Computed values

Compound, Symmetry, Case, Functional, Remark, me* [mₑ]
C24H26N4O4, "P-1, no. 2", -, r2SCAN+rVV10, -, 16.00
Tl2VBr4Cl2, "C2/m, no. 12", -, r2SCAN+U+rVV10, -, 6.30
Ba4Mn3O7(BO3), Amm2, -, r2SCAN+U, -, 0.69
Li(XeF2)3(AsF6), "P21, no. 4", -, r2SCAN+rVV10, -, 3.30
tetragonal Ba2CoSi2O7, -, -, r2SCAN+U, -, 4.80
CsCaSmCl6, P-31c, -, r2SCAN+rVV10, -, 9.40
γ-CoV2O6, "P-1, no. 2", -, r2SCAN+U, -, 3.90
sodium manganese telluride (Na2MnTe2), "Ibam, no. 72", -, r2SCAN+rVV10, -, 1.10
C6H6N2OSe2, P21, on the lattice of C6H6N2OS2, r2SCAN+D3(BJ), doubtful, 5.02
lithium indium oxide (LiInO2), "R-3m, no. 166", -, TM, -, 0.32
yttrium gallium hafnium oxide (Y3Ga5HfO14), "P321, no. 150", -, r2SCAN, -, 0.42
cadmium zinc sulfide (Cd4ZnS5), "R3m, no. 160", +1.6% biaxial strain in the (0001) plane, vdW-DF2, -, 0.13
lithium vanadium oxide (Li6V5O12), "P1, no. 1", -, r2SCAN+U, -, 2.30
MgB2GeO6, "R-3, no. 148", +4.5% shear strain between [1-100] and [0001], TM, -, 1.06
BaPuO4(OH)·H2O, "P-1, no. 2", -, r2SCAN, -, 20.00
InB4N5, "Imm2, no. 44", -, LDA, -, 0.49
Nb3Se5Cl7, "P21/m, no. 11", -, r2SCAN+rVV10, -, 14.00
CsRbHOBr, "Cm, no. 8", -, r2SCAN, -, 0.41
strontium calcium tungsten nitride (Sr2CaWN4), "Pmn21, no. 31", -, r2SCAN, -, 1.40
Cd3STe2, "Imm2, no. 44", "-3% biaxial strain in the (001) plane, other dimensions held", LDA, -, 0.07
Sr3Si4P6, "P21/m, no. 11", -, r2SCAN, -, 0.45
double perovskite Ba2LuSbO6, -, -, r2SCAN, -, 0.38
strontium zirconium lead oxide (Sr2ZrPbO6), "Pm, no. 6", -, LDA, -, 0.61
CrCmO4, "I4122, no. 98", -, r2SCAN+U, -, 3.00
barium magnesium titanium oxide (BaMg2Ti2O7), "Imm2, no. 44", -, r2SCAN, -, 2.40
CsRbGeOS2, "C2/m, no. 12", -, r2SCAN+rVV10, -, 0.44
Sn(NH3)2F4, "P21/c, no. 14", -, r2SCAN+rVV10, -, 0.57
C8H24O4P2S, "P42/nmc, no. 137", -, r2SCAN+rVV10, -, 2.60
lutetium scandium oxide (LuScO3), "R3c, no. 161", -, optB88-vdW, doubtful, 2.09
magnesium cadmium zinc telluride (MgCd4ZnTe6), "P3m1, no. 156", -, r2SCAN, -, 0.12
SiGeS4, "C2, no. 5", -, PBEsol, -, 1.04
dehydrated K-natrolite (K2Al2Si3O10), -, -, r2SCAN, -, 0.50